First-principles data

ordered Cd0.5Zn0.5Se [R3m]
functional: Stillinger-Weber (force field)
unit cell volume (hexagonal axes): 301.0 Å³
number of atoms in the cell: 12